formula & space group & case & functional & remark & result \\
\hline
Sr2SnGe & P21/m & - & r²SCAN & - & density of states at the Fermi level with spin-orbit coupling 0.33 per eV per atom \\
Rh4CuAl3 & Pmmm & at 1.5 GPa & r²SCAN & - & average DOS within approximately ±0.2 eV of the Fermi level 0.404 states/eV per atom \\
amorphous Hf$_{0.71}$Zr$_{0.19}$Si$_{0.1}$O$_{1.172}$N$_{0.552}$ & - & - & r²SCAN+rVV10 & a learned potential made the glass & mass density ρ$_{m}$ 8.343 g/cc; modulus of elasticity in tension 152.762 GPa; mean coordination of the cations 5.853; mean bond length 2.100 Å; energy of formation ΔE$_{f}$ -2.942 eV atom⁻¹ \\
Zn2TiO4 & Fd-3m & - & r²SCAN & - & rms atomic displacement of zinc per Cartesian direction at 298 K 0.078 Å; rms atomic displacement of titanium per Cartesian direction at 298 K 0.064 Å; rms atomic displacement of oxygen per Cartesian direction at 298 K 0.080 Å \\
S2 Te1 & R$\bar{3}$m & -3% biaxial strain in the (0001) plane, other dimensions held & DD-PBE0 & - & calculated E$_{g}$ (direct) 0.933 eV \\
C$_{15}$H$_{11}$NO$_{4}$ & P$\bar{1}$ & - & r²SCAN+rVV10 & - & per-atom electron population of the occupied N(2p) states 3.3; centroid of the occupied N 2p PDOS (E$_{VBM}$ = 0) -5.93 eV \\
Cr1 Ru5 Si4 & P4/mmm & - & PET-OMat-S (machine-learned potential) & not the ground state & arithmetic mean of the Voigt and Reuss shear moduli 116.6 GPa; Young's modulus (Voigt–Reuss–Hill average) 300.6 GPa; C11 431.3 GPa; C12 112.3 GPa; C13 154.4 GPa; C33 432.9 GPa \\
(40$\bar{1}$) Ag1 Cu1 Te3 Zr1 surface & C2/m & Te termination above Cu and Te & r²SCAN+rVV10 & - & Δz of surface Te (positive away from the slab center) 0.07 Å \\
Sb & Pmma & - & r²SCAN+rVV10 & - & stiffness coefficient c$_{11}$ 83.3 GPa; stiffness coefficient c$_{12}$ 4.3 GPa; stiffness coefficient c$_{13}$ 36.1 GPa; stiffness coefficient c$_{22}$ 123 GPa; stiffness coefficient c$_{23}$ -15.0 GPa; stiffness coefficient c$_{33}$ 51.3 GPa \\
Co1 Ir9 Rh2 & P4/mmm & - & r²SCAN & - & shortest Co–Ir distance 2.68 Å; first-neighbor distance r(Ir–Ir) 2.68 Å; shortest Rh–Ir distance 2.70 Å \\
Ni5Rh2Zn & Fmmm & - & r²SCAN & - & N(E$_{F}$) 0.70 per eV per atom \\
B3 AlP & - & +0.5% biaxial strain in the (110) plane & GFN1-xTB (tight binding) & - & energy difference ΔE with respect to the unstrained lattice 0.481 meV per atom; average in-plane stress (σ$_{xx}$ + σ$_{yy}$)/2 (tensile > 0) 0.682 GPa \\